First-principles data

r2SCAN run on RbZn2F6 (space group P-31m) finished: DOS at E_F = 0.44 per eV per atom
r²SCAN+U run on Cs3Li2UBr9 (space group P-3m1, no. 164) finished: Cs 5p electron count per atom (filled states) = 6.0, cesium 5p band centre (filled states only, valence band top at zero) = -7.06 eV, U 6d electron count per atom (filled states) = 2.3, U 5f electron count per atom (filled states) = 2.8, uranium 5f band centre (filled states only, valence band top at zero) = -0.77 eV, Br 4p electron count per atom (filled states) = 5.5